Crystal, Space group, Functional, Mass per unit volume [g/cm³], Energy above the lowest-energy combination of other phases [meV/atom], Cohesive energy of the solid [eV per atom], Electronic DOS g(E_F) [per eV per atom]
hexagonal CaRh6P4, No. 187, DFT-r2SCAN, 8.37, 41, 5.31, 0.47
tetragonal Na3BaNiGe, No. 129, DFT-r2SCAN, 2.90, 17, 2.56, 0.49